Formula  Symmetry  Method  Remark  Result
PtRh3  Pm-3m  DFT-LDA  -  volume of the conventional unit cell (Z = 1) 54.53 Å³; volume per atom 13.63 Å³
rock-salt AlAs  Fm-3m  rSCAN  -  volume of the conventional unit cell 145.0 Å³; number of atoms in the cell 8
LiScPtSi  F-43m  SevenNet-l3i5 (machine-learned potential)  -  volume of the conventional unit cell 241.1 Å³; number of atoms in the cell 16; volume per atom 15.07 Å³
orthorhombic germanium monosulfide  -  DFT-LDA  doubtful: it relaxed to a cell whose proportions differ from the given one's by over 8%  volume of the conventional unit cell (Z = 4) 152.8 Å³
hcp Sn  P63/mmc  CHGNet 0.3.0 (machine-learned potential)  doubtful: it relaxed to a cell whose proportions differ from the given one's by over 8%  volume of the conventional unit cell 56.75 Å³; number of atoms in the cell 2
BaB2O3F2  P321  r2SCAN meta-GGA  -  volume of the conventional unit cell (Z = 1) 86.40 Å³
low quartz (silica)  -  rigid-ion Morse (force field)  -  volume of the conventional unit cell (Z = 3) 114.1 Å³
RbAuC2  P4/mmm  PBEsol+D3(BJ)  -  volume of the conventional unit cell 98.07 Å³; number of atoms in the cell 4
Si9Se2  P-4m2  r²SCAN+rVV10  -  volume of the conventional unit cell 237.7 Å³; number of formula units Z 1
ZnIn2SiO6  R3  DFT (PBEsol)  -  volume of the conventional unit cell (hexagonal axes) 319.0 Å³; number of atoms in the cell 30; volume per atom 10.63 Å³
Y5PdTe4  I4/m  r2SCAN meta-GGA  -  volume of the conventional unit cell (20 atoms) 574.5 Å³; volume per atom 28.73 Å³
Sr6SnPbO2  Fm-3m  PBEsol+D3(BJ)  -  volume of the conventional unit cell 1025 Å³; number of atoms in the cell 40; volume per atom 25.62 Å³
MgHg3S4  P3m1  r²SCAN+D3(BJ)  -  volume of the conventional unit cell (8 atoms) 198.4 Å³
Mg2VO4  I41/amd  r²SCANh  -  volume of the conventional unit cell 285.9 Å³; number of formula units Z 4
Cd3Sb5O14  R-3m  r2SCAN meta-GGA  -  volume of the conventional unit cell (hexagonal axes) 850.7 Å³; number of formula units Z 3
Mo3WTe8  P-6m2  rVV10  -  volume of the conventional unit cell 346.4 Å³; number of formula units Z 1; volume per atom 28.87 Å³
BaAs2InS4  I222  DFT (PBEsol)  -  volume of the conventional unit cell (16 atoms) 376.5 Å³
RhPd14Ag  Amm2  r2SCAN meta-GGA  -  volume of the conventional unit cell (32 atoms) 482.2 Å³
NaSnF3  P63mc  DFT (PBEsol)  -  volume of the conventional unit cell 182.4 Å³; number of atoms in the cell 10; volume per atom 18.24 Å³
Lu3O4Br  P4/mmm  r2SCAN meta-GGA  -  volume of the conventional unit cell (8 atoms) 129.9 Å³
BaAu2  P6/mmm  DFT-LDA  -  volume of the conventional unit cell (Z = 1) 79.89 Å³
ZrSe  P63/mmc  OFR2  -  volume of the conventional unit cell (4 atoms) 78.27 Å³
Ga7P3As2Sb2  R3m  DFT (PBEsol)  -  volume of the conventional unit cell (hexagonal axes, Z = 3) 971.4 Å³
NaBeP  P6_3/mmc  DFT (PBEsol)  -  volume of the conventional unit cell 101.4 Å³; number of formula units Z 2
BiScTe3  R3m  optB88-vdW  -  volume of the conventional unit cell (hexagonal axes) 490.9 Å³; number of atoms in the cell 15
SnC  P63mc  PET-MAD-S 1.6 (machine-learned potential)  -  volume of the conventional unit cell 128.6 Å³; number of formula units Z 4
Nb2Au2C  P-3m1  r2SCAN meta-GGA  -  volume of the conventional unit cell 155.9 Å³; number of formula units Z 2
Na2CrF4  P2_1/c  r²SCAN+U  -  volume of the conventional unit cell (14 atoms) 177.0 Å³; volume per atom 12.64 Å³
Ir2RhCo2  Cmcm  HSE06 hybrid DFT  doubtful: the cell isn't fully relaxed  volume of the conventional unit cell 269.5 Å³; number of atoms in the cell 20
H3SBr  R3m  rVV10  -  volume of the conventional unit cell (hexagonal axes) 229.3 Å³; number of atoms in the cell 15
SrCa3Ir2Ag2N2  Fmmm  HSE12s  -  volume of the conventional unit cell (40 atoms) 810.1 Å³
Ca4PbTe5  I4/m  r²SCAN+rVV10  -  volume of the conventional unit cell 651.2 Å³; number of formula units Z 2